- LuTaO4 (Cmc21): DFT-HSE06 unit cell volume (24 atoms) 314.2 Å³
- C40 VSi2 (P6222): MS0 unit cell volume (9 atoms) 113.1 Å³, volume per atom 12.56 Å³
- yttrium molybdate (C2/c): r2SCAN+U unit cell volume (68 atoms) 910.5 Å³
- orthorhombic CsPbBr3 (Pnma): PET-OMAD-S (machine-learned potential) unit cell volume (Z = 4) 732.4 Å³